First-principles data

At the r²SCAN level, Cs2CuAsO4 (P21/m, no. 11) shows an E_f of -1.6 eV atom⁻¹. According to HSE, ScIrRuB2 (I-4m2, no. 119) has a calculated energy band gap of 0.0 eV. At the r²SCAN level, SrPd2In2 (Pnma, no. 62) shows a mean atoms-in-molecules (AIM) charge on Sr of 1.42 e, a mean atoms-in-molecules (AIM) charge on Pd of -0.95 e and a mean atoms-in-molecules (AIM) charge on In of 0.23 e. According to r²SCAN+rVV10, RbZnIn2Br5 (I4/mcm, no. 140) has a hole effective mass in the ab plane of 0.49 m_e and a hole effective mass along c of 6.4 m_e. According to HSE06 + spin-orbit coupling, n-type conduction in Y3NbO7 (C2221, no. 20) has an absolute Seebeck coefficient S(T = 300 K) at doping level N = 1e+18 cm⁻³ of -565 μV/K, an absolute Seebeck coefficient S(T = 300 K) at doping level N = 1e+19 cm⁻³ of -370 μV/K, an absolute Seebeck coefficient S(T = 300 K) at doping level N = 1e+20 cm⁻³ of -195 μV/K and an absolute Seebeck coefficient S(T = 300 K) at doping level N = 1e+21 cm⁻³ of -70 μV/K. According to r²SCAN+rVV10 with HSE06 band edges, R-3m Sr2NI(0001) on Fdd2 Ba3P4(010) has a valence-band offset (Sr2NI minus Ba3P4) of -1.93 eV and a conduction-band offset (Sr2NI minus Ba3P4) of -0.20 eV. At the r²SCAN level, the (02-21) Mn3FeSi4 surface (R3, no. 146) shows a surface energy σ of 2.0 J m⁻². At the r²SCAN shifted to the HSE06 gap level, Ac3Nb2N5S2 (I4/mmm, no. 139) shows a RI (long-wavelength limit) of 3.23, a clamped-ion dielectric permittivity ε(∞) of 10.4, a 589 nm refractive index of 3.25, a static electronic birefringence of 0.558, a 589 nm birefringence of 0.136 and a photon energy at which the direct absorption coefficient reaches 1 μm⁻¹ of 0.92 eV. According to HSE06+D3, AlS (P63/mmc, no. 194) (pressure: 3 GPa) has a calculated energy band gap of 2.1 eV. According to HSE06 + spin-orbit coupling, the In0.8125Ga0.1875As0.375P0.625–InP heterointerface, (110) orientation, at the in-plane lattice constant of InP has a conduction-band offset (InP minus In0.8125Ga0.1875As0.375P0.625) of 0.134 eV, a valence-band offset (In0.8125Ga0.1875As0.375P0.625 minus InP) of 0.203 eV, a calculated E_g(In0.8125Ga0.1875As0.375P0.625) of 1.047 eV and a calculated E_g(InP) of 1.384 eV. According to r²SCAN + spin-orbit coupling, n-type conduction in HfZrON2 (I4mm, no. 107) has an absolute Seebeck coefficient S(T = 900 K) at doping level N = 1e+18 cm⁻³ of -603 μV/K, an absolute Seebeck coefficient S(T = 900 K) at doping level N = 1e+19 cm⁻³ of -405 μV/K, an absolute Seebeck coefficient S(T = 900 K) at doping level N = 1e+20 cm⁻³ of -208 μV/K and an absolute Seebeck coefficient S(T = 900 K) at doping level N = 1e+21 cm⁻³ of -45 μV/K. According to r²SCAN, Ba4Bi2Cd2O10(O2) (P1) has a density of 7.15 g/cm3, a ΔE vs. competing phases of 73 meV per atom and a crystal binding energy relative to isolated atoms of 4.27 eV atom⁻¹. According to r²SCAN, ScSi2 (Cmcm, no. 63) has a lowest ω_opt(Γ) (< 0 if imaginary) of 158.8 cm-1. At the r²SCAN level, Ba2Mg4Zn3In (P-4m2, no. 115) shows a μ_0M_s of 0.027 T and a Fermi-level spin polarization of 5 %. At the r²SCAN+rVV10 level, the (100) Zn2BeSe3 surface (Imm2, no. 44) shows a surface energy σ of 0.6 J m⁻². At the r²SCAN level, the (110) surface of NiSn2 (Fm-3m) (no spin) shows a workfunction of 4.5 eV.